Simulation summary

| Formula | Symmetry | System | Theory | Result |
|---|---|---|---|---|
| monoclinic ZrCu | Cm | (001) face | RPBE | RPBE-calculated oxygen adsorption energy ΔE_O* -2.447 eV; ΔE_OOH* (RPBE) 1.95 eV; RPBE-calculated ΔE_ads(O) − ΔE_ads(OOH) -4.40 eV |
| CsCl-type MnNi | - | (110) face | RPBE | RPBE-calculated oxygen adsorption energy ΔE_O* -0.461 eV |